At the MACE-MPA-0 (machine-learned potential) level, Ni₅PdTe₄Se₄ (space group Imm2) shows a V/N of 20 A^3/atom.